DFT results

At the r2SCAN level, Mg3Y3ZnSi2 (P-62m) shows a cell volume V (Z = 1) of 193.6 Å³.

At the rev-vdW-DF2 level, HfTiS4 (P-3m1) shows a unit-cell volume (6 atoms) of 123.8 Å³.

At the PET-OMat-S (machine-learned potential) level, ThAu (Cmcm) shows a unit cell volume (8 atoms) of 209.2 Å³.

According to r2SCAN+rVV10, CaSc2Ni3 (P4/mmm) has a unit cell volume (6 atoms) of 100.2 Å³ and a volume per atom of 16.69 Å³.

According to PBEsol, D022 Pd3In has a unit cell volume of 125.2 Å³ and a number of atoms in the cell of 8.

At the r2SCAN+rVV10 level, Ra2Ba2O(O2)3 (Pmma) shows a unit-cell volume of 410.1 Å³, a number of formula units Z of 2 and a volume per atom of 18.64 Å³.

At the r2SCAN level, V2TcSi (P4122) shows a cell volume (Z = 4) of 206.1 Å³.

According to MS-PBEl, Pt5AlGa (P4/mmm) has a cell volume of 107.5 Å³ and a number of atoms in the cell of 7.

According to PET-OMAD-S (machine-learned potential), CdZn5SSe5 (Cm) has a volume of the unit cell of 545.1 Å³ and a number of formula units Z of 2.

According to LDA, α-WB (I41/amd) has a conventional cell volume (Z = 8) of 161.3 Å³.

At the PBEsol level, Rb2LiNF6 (Fm-3m) shows a volume of the unit cell (Z = 4) of 515.1 Å³.

At the r2SCAN level, WTi3Mo2C6 (C2/m) shows a cell volume of 244.3 Å³, a number of formula units Z of 2 and a volume per atom of 10.18 Å³.

According to rev-vdW-DF2, Zn2GeTe4 (I-42m) has a volume of the conventional unit cell of 440.4 Å³ and a number of formula units Z of 2.

According to r2SCAN+rVV10, PbMgGeO4 (Pnma) has a cell volume of 396.8 Å³ and a number of atoms in the cell of 28.

At the PET-OMAD-S (machine-learned potential) level, SrBeSbH (P3m1) shows a volume of the unit cell (4 atoms) of 73.53 Å³.

According to r2SCAN, Li2Sr4MgZn3Ga2N8 (P1) has a cell volume of 267.2 Å³, a number of formula units Z of 1 and a volume per atom of 13.36 Å³.

According to r2SCAN+rVV10, NaMg2AlS4 (I-42m) has a unit cell volume (16 atoms) of 358.6 Å³ and a volume per atom of 22.41 Å³.

At the r2SCAN level, SrO (P63/mmc) shows a conventional cell volume (Z = 2) of 67.64 Å³ and a volume per atom of 16.91 Å³.

According to r2SCAN, ZrRh (Cmcm) has a cell volume V of 144.1 Å³ and a number of atoms in the cell of 8.

According to r2SCAN, Cu4Au4Sn (I4/m) has a conventional cell volume (Z = 2) of 284.2 Å³.

According to rVV10, AuF2 (Cmce) has a cell volume V (Z = 4) of 189.0 Å³.

At the r2SCAN+D3(BJ)-ATM level, Ru4Al7In5 (Cm) shows a unit cell volume of 604.9 Å³ and a number of formula units Z of 2.

At the MACE-MPA-0 (machine-learned potential) level, TaPd5 (Cmmm) shows a volume of the conventional unit cell of 186.8 Å³ and a number of atoms in the cell of 12.

At the r2SCAN+rVV10 level, Sr3PbO4 (I4mm) shows a volume of the conventional unit cell (16 atoms) of 270.3 Å³ and a volume per atom of 16.89 Å³.